## YZr2Co9 (space group R-3m, rhombohedral)
r2SCAN results
log moment slope with log volume: 1.32
hydrostatic bulk modulus: 149 GPa

## V8Al4CN3 (space group P-3m1, trigonal)
r2SCAN results
log moment slope with log volume: 8.65
hydrostatic bulk modulus: 175 GPa